Computed values

We ran r2SCAN on La1 O12 Y7 in C2/c (at 600 K) and found that its force from third-order IFCs as % of that from second-order IFCs at classical thermal displacements is 20, its four-phonon percentage of the total scattering rate of heat-carrying phonons is 5 and its tunnelling contribution as a percentage of thermal conductivity is 20. When Ga1 N4 Ta1 Zn2 in Pmn2<sub>1</sub> (at 600 K) is calculated with r2SCAN, the force from third-order IFCs as % of that from second-order IFCs at classical thermal displacements is 22, the four-phonon percentage of the total scattering rate of heat-carrying phonons is 11 and the tunnelling contribution as a percentage of thermal conductivity is 2. We ran r2SCAN+U on Ba3 Ca1 Mo2 O9 in C2 (at 600 K) and found that its force from third-order IFCs as % of that from second-order IFCs at classical thermal displacements is 24, its four-phonon percentage of the total scattering rate of heat-carrying phonons is 17 and its tunnelling contribution as a percentage of thermal conductivity is 42. When Hf1 Mg1 N2 in Pnma (at 300 K) is calculated with r2SCAN, the force from third-order IFCs as % of that from second-order IFCs at classical thermal displacements is 13, the four-phonon percentage of the total scattering rate of heat-carrying phonons is 3 and the tunnelling contribution as a percentage of thermal conductivity is 1.